PET-OMat-S (machine-learned potential) predicts that Rh3AgGa2 (P4/mmm, no. 123) has a unit cell volume (6 atoms) of 88.08 Å³ and a volume per atom of 14.68 Å³.

SevenNet-0 (machine-learned potential) gives Li2SiO3 (Cmc2_1, no. 36) a unit cell volume of 244.7 Å³ and a number of atoms in the cell of 24.

MACE-MPA-0 (machine-learned potential) predicts that Tl2WBr6 (Fm-3m, no. 225) has a volume of the conventional unit cell (Z = 4) of 1195 Å³.

PET-OMat-S (machine-learned potential) gives Ag3C (P6_322, no. 182) a unit cell volume (8 atoms) of 125.7 Å³ and a volume per atom of 15.72 Å³.

DFT-LDA predicts that ZnAl2GeN4 (Pm, no. 6) has a cell volume of 85.42 Å³ and a number of formula units Z of 1.

BLYP+D3(BJ) gives CsLiTeBr2Cl4 (C2) a volume of the conventional unit cell of 598.8 Å³ and a number of formula units Z of 2.

GGA-PBE gives Bi6Cu3S10I (Pnma) a cell volume (Z = 4) of 1974 Å³.

PET-OMat-S (machine-learned potential) gives rammelsbergite (NiAs2) a volume of the unit cell (Z = 2) of 99.40 Å³ and a volume per atom of 16.57 Å³.

HSE gives In3Se (I4/mmm, no. 139) a unit-cell volume (Z = 4) of 426.7 Å³ and a volume per atom of 26.67 Å³.

HISS predicts that antifluorite Mg2Si has a volume of the unit cell of 253.7 Å³, a number of formula units Z of 4 and a volume per atom of 21.14 Å³.

r²SCAN+U predicts that Zn3MnFe8O16 (R3m) has a unit cell volume (hexagonal axes, Z = 3) of 911.4 Å³.

r²SCAN predicts that Cu3NbO4 (I-42m, no. 121) has a volume of the conventional unit cell of 197.4 Å³ and a number of atoms in the cell of 16.

r²SCAN predicts that Tl2CdF4 (C2/m, no. 12) has a volume of the unit cell (28 atoms) of 528.9 Å³.

r²SCAN predicts that Na2Be(N3)N (Aea2) has a unit-cell volume of 669.2 Å³, a number of formula units Z of 8 and a volume per atom of 11.95 Å³.

PET-OMat-S+D3(BJ) (machine-learned potential) gives zincblende GaSb a unit cell volume (Z = 4) of 230.3 Å³ and a volume per atom of 28.79 Å³.

r²SCAN predicts that Pt4PdZn5 (P4/mmm) has a volume of the unit cell of 141.0 Å³ and a number of formula units Z of 1.

r²SCAN predicts that ScCu4Sn (F-43m, no. 216) has a volume of the conventional unit cell of 349.0 Å³ and a number of atoms in the cell of 24.

r²SCAN gives Gd2Co7B3 (P6/mmm, no. 191) a unit-cell volume (24 atoms) of 279.1 Å³ and a volume per atom of 11.63 Å³.

r²SCAN+rVV10 predicts that PdTe4Se3 (R-3m, no. 166) has a volume of the unit cell (hexagonal axes) of 606.5 Å³, a number of atoms in the cell of 24 and a volume per atom of 25.27 Å³.

r²SCAN gives Mg3RuO5 (Cmcm, no. 63) a cell volume V of 360.4 Å³, a number of formula units Z of 4 and a volume per atom of 10.01 Å³.

r²SCAN gives Ba3ZrHf2O9 (P4/mmm, no. 123) a volume of the unit cell of 218.7 Å³, a number of formula units Z of 1 and a volume per atom of 14.58 Å³.

r²SCAN+D4 predicts that Ga2Se5 (P-1, no. 2) has a unit cell volume (14 atoms) of 363.4 Å³ and a volume per atom of 25.96 Å³.

HSE predicts that RbNa2TaSe4 (I-42m, no. 121) has a unit cell volume (16 atoms) of 519.5 Å³.

r²SCAN+rVV10 gives Co9Ni2Ir (P-62m, no. 189) a unit cell volume of 130.9 Å³, a number of formula units Z of 1 and a volume per atom of 10.91 Å³.

MACE-MPA-0 (machine-learned potential) predicts that NbAu5 (Cmmm, no. 65) (remark: doubtful: it relaxed to a cell whose proportions differ from the given one's by over 8%) has a unit cell volume of 217.2 Å³ and a number of atoms in the cell of 12.

DFT-LDA gives A15 Nb3Al (Pm-3n, no. 223) a unit cell volume (Z = 2) of 132.6 Å³.

r²SCAN gives Hf2TiNi2Pd2As4 (Pm, no. 6) a unit cell volume of 181.3 Å³ and a number of formula units Z of 1.

rVV10 gives BN (P-6m2, no. 187) a volume of the conventional unit cell of 36.28 Å³ and a number of atoms in the cell of 4.

r²SCAN predicts that YTi5Pt5AuSnGe5 (Pmm2, no. 25) has a conventional cell volume of 336.6 Å³ and a number of formula units Z of 1.

r²SCAN+rVV10 gives NaGdBr4 (P2/c) a volume of the unit cell of 383.0 Å³, a number of formula units Z of 2 and a volume per atom of 31.92 Å³.

GGA-PBEsol predicts that VRh2Ir (P4/mmm) has a conventional cell volume of 53.48 Å³, a number of atoms in the cell of 4 and a volume per atom of 13.37 Å³.

r²SCANh gives Ba2SrAs2 (P2_1/c, no. 14) a cell volume V (20 atoms) of 828.8 Å³.